ZnMgCd2Cl8, two-dimensional (2D) nanosheet by revPBE+D3 → calculated VBM–CBM gap 4.3 eV
Be2PtS3 in P42/mmc by DD-r2SCANH with spin-orbit coupling → calculated VBM–CBM gap 2.6 eV